Computed values

Q: What does HSE06 hybrid DFT give for sodium hexafluorotantalate (space group #132) (+4.5% shear, axes [001] and [110])?
A: The calculated smallest direct gap is 8.477 eV, the hole mass (harmonic mean over directions) is 4.925 m_e, the energy relative to the unstrained cell is -0.104 meV/atom and the shear stress is -0.005 GPa.

As measured, unstrained MgSe (zincblende, F-43m) has a band gap of 4.0 eV.
Q: What does DFT (PBEsol) give for B4 magnesium selenide (+1% biaxial strain parallel to (0001))?
A: The calculated smallest direct gap is 2.400 eV.